Computed values

1. tetragonal BaSr₂Ti₂O₇ (space group I4/mmm, tetragonal): r²SCAN unit cell volume (Z = 2) 319.4 Å³, volume per atom 13.31 Å³
2. Ag4IrCu (space group I422): rev-vdW-DF2 unit cell volume (Z = 2) 202.4 Å³
3. cubic FeIr (space group Pm3̄m, cubic): r²SCAN unit cell volume (2 atoms) 26.70 Å³
4. LiOH·H2O (space group C2/m): r2SCAN+rVV10 cell volume (24 atoms) 175.7 Å³
5. HfSSe (space group P3m1): optB88-vdW unit cell volume (Z = 1) 71.97 Å³, volume per atom 23.99 Å³
6. orthorhombic antiperovskite Ca₃NP: PET-MAD-S 1.6 (machine-learned potential) cell volume V 415.5 Å³, number of formula units Z 4
7. hexagonal LAO (LaAlO₃) (space group P6̄m2, hexagonal): LDA conventional cell volume 80.26 Å³, number of formula units Z 1, volume per atom 16.05 Å³
8. CuGaCl4 (space group P-1): rev-vdW-DF2 unit cell volume 287.2 Å³, number of atoms in the cell 12
9. hexagonal La₅Si₃ (space group P6₃/mcm, hexagonal): LDA volume of the conventional unit cell 442.4 Å³, number of formula units Z 2, volume per atom 27.65 Å³
10. ScTaIn2As2 (space group F222): PW91 volume of the unit cell (Z = 4) 480.2 Å³, volume per atom 20.01 Å³
11. ilmenite sodium bismuthate (space group R3̄, rhombohedral): r²SCAN unit-cell volume (hexagonal axes) 429.6 Å³, number of atoms in the cell 30, volume per atom 14.32 Å³
12. tetragonal LaAgIn₅ (space group P4/mmm, tetragonal): SCAN conventional cell volume (Z = 1) 179.2 Å³
13. Al3BAs4 (space group P3m1): PBEsol cell volume 164.2 Å³, number of atoms in the cell 8
14. tetragonal Co₂RhAl₃ (space group P4/mmm, tetragonal): PBEsol conventional cell volume 71.45 Å³, number of formula units Z 1, volume per atom 11.91 Å³
15. trigonal Zr₆RuSn₂ (space group P3̄m1, trigonal): r²SCAN conventional cell volume (9 atoms) 197.3 Å³, volume per atom 21.92 Å³
16. antifluorite potassium sulphide: MS2 conventional cell volume (12 atoms) 402.6 Å³
17. trigonal In₃Ga₃N₂As₄ (space group P3m1, trigonal): SCAN unit cell volume 251.2 Å³, number of formula units Z 1
18. orthorhombic In₄P₃As (space group Amm2, orthorhombic): GFN1-xTB (tight binding) unit cell volume 430.6 Å³, number of formula units Z 2, volume per atom 26.91 Å³
19. hexagonal LaNi₂In (space group P6₃/mmc, hexagonal): r²SCAN volume of the unit cell (Z = 2) 160.3 Å³, volume per atom 20.04 Å³
20. orthorhombic Hf₂SiN₄ (space group Imma, orthorhombic): MACE-MPA-0 (machine-learned potential) volume of the unit cell 326.1 Å³, number of formula units Z 4
21. tetragonal Cd₄PbS₅ (space group I4/mmm, tetragonal): HSE06 volume of the conventional unit cell 432.0 Å³, number of atoms in the cell 20
22. Si2GeO6 (space group C2): r²SCAN volume of the conventional unit cell 233.0 Å³, number of formula units Z 2
23. rhombohedral Li₂NbSbO₆ (space group R3̄, rhombohedral): HSE06 unit cell volume (hexagonal axes, 30 atoms) 311.8 Å³
24. monoclinic Mn₂Pt₃Ni₃ (space group Cm, monoclinic): PET-OMat-S (machine-learned potential) (remark: not the ground state) unit cell volume (16 atoms) 215.3 Å³